First-principles data

1. monoclinic BiYO4 (C2/c, no. 15): HSE06 calculated least direct gap 2.33 eV, calculated band gap with spin-orbit coupling 2.28 eV, calculated least direct gap with spin-orbit coupling 2.37 eV
2. TiTa2O6 (P42/mnm): HSE06 calculated least direct gap 0.94 eV, calculated band gap with spin-orbit coupling 0.94 eV
3. rhombohedral CuK2Rb3As2 (R-3m, no. 166): r2SCAN+rVV10 calculated least direct gap 1.42 eV
4. tetragonal RbSbTe2 (I-4m2, no. 119): HSE06 calculated least direct gap 1.58 eV, calculated band gap with spin-orbit coupling 1.34 eV
5. monoclinic C5H8F4N2O (C2/c, no. 15): HSE06 calculated least direct gap 6.42 eV, calculated band gap with spin-orbit coupling 6.41 eV
6. monoclinic LiK2BO3 (C2, no. 5): HSE06 calculated least direct gap 5.54 eV
7. orthorhombic ZnCs2Ge3Te8 (P2_12_12_1, no. 19): r2SCANh calculated least direct gap 1.31 eV [measured: band gap 1.07 eV (orthorhombic)]
8. Na2Zn3(SeO3)4 (C2/c): LAK calculated least direct gap 4.22 eV